When W8Pd (I4/mmm) is calculated with OFR2, the volume of the conventional unit cell is 283.3 Å³, the number of formula units Z is 2 and the volume per atom is 15.74 Å³.
When InSnCrH6 (P-6m2, No. 187) is calculated with rVV10, the unit cell volume is 110.4 Å³, the number of formula units Z is 1 and the volume per atom is 12.27 Å³.
We ran GGA-PBEsol on B2AsSb (R3m, No. 160) and found that its unit-cell volume (hexagonal axes, 24 atoms) is 376.5 Å³.
We ran r²SCAN+D3(BJ)-ATM on Al3B2As5 (R3m, No. 160) and found that its cell volume V (hexagonal axes) is 572.1 Å³ and its number of formula units Z is 3.
We ran GGA-PBE on CaRhTe (P63/mmc, No. 194) and found that its conventional cell volume is 145.6 Å³ and its number of formula units Z is 2.
We ran BEEF-vdW on RbHI2 (I4/mcm, No. 140) and found that its unit-cell volume is 658.5 Å³, its number of atoms in the cell is 16 and its volume per atom is 41.16 Å³.
When K4PbO4 (Cmcm) is calculated with r²SCAN, the unit-cell volume (36 atoms) is 754.9 Å³.
When CuRu4Ni3 (P2/m, No. 10) is calculated with HSE12, the cell volume (8 atoms) is 97.20 Å³.
We ran r²SCAN+rVV10 on KCo2Se2Br2 (Immm, No. 71) and found that its cell volume V is 307.6 Å³, its number of atoms in the cell is 14 and its volume per atom is 21.97 Å³.
We ran r²SCAN on Zr2BiAs (R-3m, No. 166) and found that its volume of the conventional unit cell (hexagonal axes, Z = 3) is 280.0 Å³.
When IBr3Cl4 (Pm, No. 6) is calculated with HSE06+D3(BJ), the cell volume is 270.1 Å³ and the number of atoms in the cell is 8.
When Rb2NiAs2 (Cmcm, No. 63) is calculated with r²SCAN, the cell volume V (20 atoms) is 580.8 Å³.
We ran r²SCAN on Ag2ZnSiO4 (P21/c, No. 14) and found that its unit cell volume (32 atoms) is 412.8 Å³.
When Cd4HfGeO8 (C2/m, No. 12) is calculated with SevenNet-l3i5 (machine-learned potential), the cell volume (28 atoms) is 391.6 Å³.
When Ca6SbP5 (P31m, No. 157) is calculated with PET-OMat-S (machine-learned potential), the unit-cell volume (12 atoms) is 309.1 Å³.
We ran r²SCAN+D4 on SiSeS (P21/c, No. 14) and found that its volume of the conventional unit cell (Z = 4) is 298.9 Å³.
When Fe3AlO6 (Pna21, No. 33) is calculated with r²SCAN+U, the unit-cell volume (40 atoms) is 409.2 Å³.
When Co4NiCu2 (R3m) is calculated with r²SCAN, the volume of the unit cell (hexagonal axes, Z = 3) is 230.0 Å³ and the volume per atom is 10.95 Å³.
We ran r²SCAN+D3(BJ)-ATM on BeZnGe2As4 (I-4, No. 82) and found that its cell volume V is 333.8 Å³, its number of formula units Z is 2 and its volume per atom is 20.86 Å³.
When CsNaH2 (P4/nmm, No. 129) is calculated with r²SCAN, the unit cell volume is 180.2 Å³, the number of atoms in the cell is 8 and the volume per atom is 22.52 Å³.
We ran HSE on CaV2O6 (I4/mmm, No. 139) and found that its volume of the conventional unit cell is 253.6 Å³, its number of formula units Z is 2 and its volume per atom is 14.09 Å³.
When Li6Mg7Ge2As4 (P3m1) is calculated with r²SCAN, the volume of the conventional unit cell (19 atoms) is 365.2 Å³.
When NaCuO (P4/mmm, No. 123) is calculated with PBE+U, the volume of the conventional unit cell (3 atoms) is 43.95 Å³ and the volume per atom is 14.65 Å³.
When Mn2Co4GaSi (R-3m, No. 166) is calculated with MACE-MPA-0 (machine-learned potential), the unit cell volume (hexagonal axes) is 273.9 Å³, the number of atoms in the cell is 24 and the volume per atom is 11.41 Å³.